DFT results

[r²SCAN] Cu₄Zn₃Ga [P4/mmm]: free-carrier plasma energy without interband screening = 9.03 eV, minimum unscreened ħω_p over polarizations = 8.91 eV, position of the lowest plasmon resonance = 13.92 eV, plasmonic figure of merit −ε′/ε″ at 633 nm = 0.35, opaque-surface solar absorptance α_sol = 23 %, visible light transmittance of a 10 nm film = 31 %
[r2SCAN+U] Pu2ClF4 [R-3m]: free-carrier plasma energy without interband screening = 0.37 eV, position of the lowest plasmon resonance = 0.58 eV, above-plasmon transparency window width = 2.52 eV, opaque-surface solar absorptance α_sol = 90 %, visible light transmittance of a 10 nm film = 95 %, average interband ε₂ between 800 and 2500 nm = 0.10
[r²SCAN] PdPtCu₄ [Cmcm]: free-carrier plasma energy without interband screening = 5.45 eV, minimum unscreened ħω_p over polarizations = 5.19 eV, plasmonic figure of merit −ε′/ε″ at 633 nm = 0.48, opaque-surface solar absorptance α_sol = 33 %, visible light transmittance of a 10 nm film = 25 %, energy width ΔE of the hyperbolic window = 0.00 eV
[r²SCAN] MgNbRu₂ [P4/mmm]: free-carrier plasma energy without interband screening = 5.61 eV, minimum unscreened ħω_p over polarizations = 5.06 eV, position of the lowest plasmon resonance = 15.23 eV, opaque-surface solar absorptance α_sol = 42 %, visible light transmittance of a 10 nm film = 11 %, energy width ΔE of the hyperbolic window = 0.00 eV